monoclinic Mg2Mn(PO4)2 [No. 14] by r²SCAN+U and HSE06 -> wavenumber ν̃ of the most intense IR line 1074 cm^-1, highest infrared intensity among the vibrational modes 1851 km/mol, ΣI_IR 8150 km/mol, highest polar LO phonon frequency 1189 cm^-1
ZnInAlS4 [I-4] by r²SCAN -> wavenumber ν̃ of the most intense IR line 411 cm^-1, highest infrared intensity among the vibrational modes 1028 km/mol, ΣI_IR 2470 km/mol, highest polar LO phonon frequency 485 cm^-1
triclinic Ti2(SO4)3 [No. 2] by r²SCAN+U and HSE06 -> wavenumber ν̃ of the most intense IR line 1113 cm^-1, highest infrared intensity among the vibrational modes 3197 km/mol, ΣI_IR 18193 km/mol, highest polar LO phonon frequency 1288 cm^-1
rhombohedral HgGa4As4Se [No. 160] by r²SCAN+rVV10 and r²SCAN -> wavenumber ν̃ of the most intense IR line 263 cm^-1, highest infrared intensity among the vibrational modes 1033 km/mol, ΣI_IR 1959 km/mol, highest polar LO phonon frequency 283 cm^-1
RbCr(C2O4)2·2H2O [C2/m] by r²SCAN+U and HSE06 -> wavenumber ν̃ of the most intense IR line 3203 cm^-1, highest infrared intensity among the vibrational modes 7354 km/mol, ΣI_IR 17507 km/mol, highest polar LO phonon frequency 3304 cm^-1
rhombohedral SrCaNF [No. 160] by r²SCAN -> wavenumber ν̃ of the most intense IR line 316 cm^-1, highest infrared intensity among the vibrational modes 1673 km/mol, ΣI_IR 2750 km/mol, highest polar LO phonon frequency 519 cm^-1
cubic Ge(SeO3)2 [No. 205] by r²SCAN -> wavenumber ν̃ of the most intense IR line 721 cm^-1, highest infrared intensity among the vibrational modes 2325 km/mol, ΣI_IR 6148 km/mol, highest polar LO phonon frequency 857 cm^-1
triclinic YPSe4 [No. 2] by r²SCAN+rVV10 and r²SCAN -> wavenumber ν̃ of the most intense IR line 464 cm^-1, highest infrared intensity among the vibrational modes 307 km/mol, ΣI_IR 1220 km/mol, highest polar LO phonon frequency 481 cm^-1
monoclinic SrLaMnNbO6 [No. 7] by r²SCAN+U and HSE06 -> wavenumber ν̃ of the most intense IR line 329 cm^-1, highest infrared intensity among the vibrational modes 1250 km/mol, ΣI_IR 11288 km/mol, highest polar LO phonon frequency 734 cm^-1
AgAlP2S6 [C2] by r²SCAN+rVV10 and r²SCAN -> wavenumber ν̃ of the most intense IR line 558 cm^-1, highest infrared intensity among the vibrational modes 524 km/mol, ΣI_IR 3622 km/mol, highest polar LO phonon frequency 584 cm^-1
hexagonal Cs2Mo3O9(TeO3) [No. 173] by r²SCAN -> wavenumber ν̃ of the most intense IR line 634 cm^-1, highest infrared intensity among the vibrational modes 6742 km/mol, ΣI_IR 21072 km/mol, highest polar LO phonon frequency 947 cm^-1
monoclinic CrSbF10 [No. 14] by r²SCAN+U+rVV10 and HSE06 -> wavenumber ν̃ of the most intense IR line 533 cm^-1, highest infrared intensity among the vibrational modes 352 km/mol, ΣI_IR 2814 km/mol, highest polar LO phonon frequency 862 cm^-1